trigonal Se<sub>8</sub>TaTi<sub>3</sub> (space group P-3m1, No. 164)
functional: PBE+D3(BJ)
unit cell volume: 247.4 Å³
number of atoms in the cell: 12

orthorhombic Pt<sub>2</sub>RhTa (space group Cmcm, No. 63)
functional: r²SCAN
unit cell volume: 242.7 Å³
number of formula units Z: 4
volume per atom: 15.17 Å³

tetragonal InLa<sub>2</sub>Ni<sub>2</sub> (space group P4/mbm, No. 127)
functional: GGA-PBEsol
cell volume: 215.4 Å³
number of formula units Z: 2

rhombohedral Ge<sub>9</sub>Sn (space group R3m, No. 160)
functional: PET-MAD-S 1.6 (machine-learned potential)
unit cell volume (hexagonal axes): 727.1 Å³
number of formula units Z: 3
volume per atom: 24.24 Å³

monoclinic Ga<sub>3</sub>NbTbZr<sub>3</sub> (space group C2/m, No. 12)
functional: GGA-PBE
volume of the conventional unit cell: 647.0 Å³
number of atoms in the cell: 32
volume per atom: 20.22 Å³

triclinic Br<sub>2</sub>CaF<sub>2</sub>Sr (space group P-1, No. 2)
functional: GGA-PBEsol
cell volume V (12 atoms): 303.4 Å³
volume per atom: 25.29 Å³

orthorhombic CuMn<sub>4</sub>Pd<sub>5</sub> (space group Pmmm, No. 47)
functional: r²SCAN
volume of the conventional unit cell: 144.3 Å³
number of formula units Z: 1

tetragonal CSc<sub>4</sub>Se<sub>3</sub> (space group I4/mmm, No. 139)
functional: r2SCAN+rVV10
unit cell volume (16 atoms): 297.0 Å³

rock-salt CdO
functional: r2SCAN+rVV10
unit cell volume (Z = 4): 103.0 Å³

tetragonal Al<sub>5</sub>Ir<sub>4</sub>W (space group P4/mmm, No. 123)
functional: GGA-PBEsol
unit cell volume: 136.7 Å³
number of atoms in the cell: 10

β-GaSe (space group P6<sub>3</sub>/mmc, No. 194)
functional: r2SCAN+D4
unit-cell volume: 197.5 Å³
number of atoms in the cell: 8

hexagonal Mg<sub>2</sub>O<sub>8</sub>V<sub>3</sub> (space group P6<sub>3</sub>mc, No. 186)
functional: r2SCAN+U
cell volume: 274.0 Å³
number of formula units Z: 2

hexagonal Rb<sub>2</sub>S (space group P6<sub>3</sub>/mmc, No. 194)
functional: HSE06+D3
cell volume: 216.3 Å³
number of atoms in the cell: 6

AlSe (space group P63/mmc)
functional: PBEsol+D3(BJ)
volume of the conventional unit cell (4 atoms): 75.84 Å³

rhombohedral NaPt<sub>2</sub>Se<sub>3</sub> (space group R-3m, No. 166)
functional: GGA-PBEsol
volume of the unit cell (hexagonal axes): 817.4 Å³
number of formula units Z: 6

monoclinic Al<sub>2</sub>Ti<sub>5</sub> (space group C2/m, No. 12)
functional: HSE
unit-cell volume (Z = 2): 231.2 Å³
volume per atom: 16.52 Å³